Calculated properties

Al2Fe5Ga in P4/mmm
functional: r2SCAN
volume of the conventional unit cell (8 atoms): 100.6 Å³

CNTi2 in R-3m
functional: rSCAN
cell volume V (hexagonal axes, 24 atoms): 235.3 Å³
volume per atom: 9.803 Å³

AlGaSe3 in Cc
functional: PBEsol
cell volume (20 atoms): 487.6 Å³
volume per atom: 24.38 Å³

O6Sn5Zn in P4mm
functional: PBE+D3(BJ)
conventional cell volume: 207.5 Å³
number of atoms in the cell: 12

PbSi5Sn2 in P-42m
functional: GFN1-xTB (tight binding)
volume of the unit cell (Z = 1): 213.9 Å³

Ge3OSe5 in P1
functional: OFR2
volume of the conventional unit cell: 219.3 Å³
number of atoms in the cell: 9

AsBa4Bi in Cmcm
functional: MACE-MPA-0 (machine-learned potential)
unit cell volume: 1013 Å³
number of formula units Z: 4

rutile (titania)
functional: PBEsol
volume of the unit cell: 62.11 Å³
number of formula units Z: 2
volume per atom: 10.35 Å³